{"compound": "MoRh4Pt3", "space_group": "I4/mmm", "method": "r2SCAN meta-GGA", "unscreened Drude plasma energy [eV]": 4.94, "smallest principal value of unscreened ħω_p [eV]": 3.92, "−ε_1/ε_2 at 633 nm": 0.70, "solar absorptance α_s (opaque) [%]": 23, "luminous transmittance T_lum for a 10 nm thin film [%]": 11, "width of the photon-energy range with hyperbolic dispersion [eV]": 0.00}
{"compound": "La4Mg3Ni2", "space_group": "No. 10", "method": "r2SCAN meta-GGA", "unscreened Drude plasma energy [eV]": 2.76, "smallest principal value of unscreened ħω_p [eV]": 2.61, "energy of the lowest-lying plasmon [eV]": 11.25, "−ε_1/ε_2 at 633 nm": 0.28, "solar absorptance α_s (opaque) [%]": 39, "luminous transmittance T_lum for a 10 nm thin film [%]": 27}
{"compound": "MnCo2Zn2", "space_group": "No. 166", "method": "r2SCAN meta-GGA", "unscreened Drude plasma energy [eV]": 6.05, "smallest principal value of unscreened ħω_p [eV]": 5.69, "energy of the lowest-lying plasmon [eV]": 14.61, "solar absorptance α_s (opaque) [%]": 41, "luminous transmittance T_lum for a 10 nm thin film [%]": 29, "width of the photon-energy range with hyperbolic dispersion [eV]": 0.00}
{"compound": "AgAu2Te4", "space_group": "No. 88", "method": "r²SCAN+rVV10", "unscreened Drude plasma energy [eV]": 2.07, "smallest principal value of unscreened ħω_p [eV]": 1.13, "energy of the lowest-lying plasmon [eV]": 14.58, "solar absorptance α_s (opaque) [%]": 48, "luminous transmittance T_lum for a 10 nm thin film [%]": 23, "width of the photon-energy range with hyperbolic dispersion [eV]": 0.00}